DFT results

[r²SCAN+rVV10] Al₃SbAs₂ [I4̄m2, no. 119]: cell volume (Z = 2) = 297.7 Å³
[PET-OMat-S (machine-learned potential)] BaZnCO₃F₂ [P6₃/m, no. 176]: cell volume = 212.4 Å³, number of formula units Z = 2, volume per atom = 13.28 Å³
[MACE-MPA-0 (machine-learned potential)] Ca₂MgPd₄Al₃ [P4̄m2, no. 115]: cell volume = 196.8 Å³, number of atoms in the cell = 10
[r²SCAN+rVV10] B14As3P11 [R3m]: cell volume (hexagonal axes) = 1011 Å³, number of formula units Z = 3, volume per atom = 12.04 Å³
[PET-MAD-S 1.6 (machine-learned potential)] TaZr2NbSi4 [Pmmm]: cell volume = 135.4 Å³, number of atoms in the cell = 8
[r²SCAN+rVV10] Pb₃UO₆ [P2₁/c, no. 14]: cell volume (Z = 2) = 328.6 Å³
[r²SCANh] Cu₁₆ZnGa₆ZrB₈S₃₂ [P4̄, no. 81]: cell volume = 1050 Å³, number of formula units Z = 1, volume per atom = 16.41 Å³
[PET-OMAD-S (machine-learned potential)] BaNiSe₃ [P6₃/mmc, no. 194]: cell volume = 228.2 Å³, number of atoms in the cell = 10